Hf2Mn3Ga intermetallic [R-3m, no. 166]
functional: GGA-PBEsol
unit cell volume (hexagonal axes): 253.0 Å³
number of formula units Z: 3
volume per atom: 14.05 Å³

Ca2FeRh2 intermetallic [Immm, no. 71]
functional: r²SCAN
unit cell volume: 199.5 Å³
number of atoms in the cell: 10
volume per atom: 19.95 Å³

rubidium orthoborate (Rb3BO3) [P6_3/m, no. 176]
functional: GGA-PBE
volume of the conventional unit cell (14 atoms): 387.5 Å³

lanthanum copper oxytelluride (LaCuOTe) [P4/nmm, no. 129]
functional: rVV10
cell volume: 168.8 Å³
number of atoms in the cell: 8

SrAgZn2In intermetallic [Imm2, no. 44]
functional: GGA-PBEsol
unit cell volume (10 atoms): 219.9 Å³

Os4PtBe3 [P4/mmm]
functional: r²SCAN
unit cell volume (8 atoms): 94.00 Å³

scandium gallium nitride (Sc4Ga3N7) [R3m, no. 160]
functional: PET-OMat-S (machine-learned potential)
conventional cell volume (hexagonal axes): 453.3 Å³
number of atoms in the cell: 42
volume per atom: 10.79 Å³

cubic perovskite barium stannate
functional: MACE-MPA-0+D3(BJ) (machine-learned potential)
unit cell volume (Z = 1): 71.86 Å³

Mg2AlSbO6 [R3, no. 146]
functional: r²SCAN
cell volume (hexagonal axes, 30 atoms): 300.3 Å³

Cu2SiTe3 [Cc]
functional: HSE
volume of the conventional unit cell (Z = 4): 629.7 Å³

pyrochlore yttrium hafnate [Fd-3m, no. 227]
functional: HSE
unit cell volume: 1141 Å³
number of atoms in the cell: 88

TiSbP3 [Pm, no. 6]
functional: GGA-PBEsol
volume of the conventional unit cell (Z = 1): 90.94 Å³

Sc4CoPd2 [R-3m]
functional: r²SCAN
volume of the unit cell (hexagonal axes, 21 atoms): 402.1 Å³

lithium calcium thulium fluoride (LiCaTmF6) [P4_2nm, no. 102]
functional: r²SCAN
unit cell volume (Z = 2): 250.7 Å³

barium lanthanum niobium oxide (Ba2LaNbO6) [C2/m, no. 12]
functional: rev-vdW-DF2
unit-cell volume: 321.9 Å³
number of formula units Z: 2

tantalum bismuth oxide (Ta6Bi2O) [P-4m2, no. 115]
functional: r2SCAN+rVV10
cell volume (9 atoms): 160.3 Å³
volume per atom: 17.81 Å³

In2Ni2BiSb [P-4m2]
functional: GGA-PBEsol
cell volume: 123.3 Å³
number of formula units Z: 1
volume per atom: 20.54 Å³

TbRh2Sn intermetallic [I4/mmm, no. 139]
functional: r²SCAN
conventional cell volume: 144.7 Å³
number of formula units Z: 2

MoAsP [Pca2_1, no. 29]
functional: PET-MAD-S 1.6 (machine-learned potential)
cell volume V: 387.5 Å³
number of formula units Z: 8

KCe2S6 [Immm]
functional: r2SCAN+rVV10
cell volume (18 atoms): 450.7 Å³

bismuth scandium tantalum oxide (Bi11Sc12TaO48) [C2, no. 5]
functional: r2SCANh
unit cell volume (144 atoms): 1786 Å³

Rh3PtAl4 [Pmmm]
functional: r²SCAN
unit cell volume (Z = 1): 108.2 Å³

Ti3ReNiCu3 intermetallic [P4mm, no. 99]
functional: r²SCAN
unit cell volume (Z = 1): 107.6 Å³

VTcCl5F [P1, no. 1]
functional: r2SCAN+U
unit-cell volume (8 atoms): 188.5 Å³
volume per atom: 23.56 Å³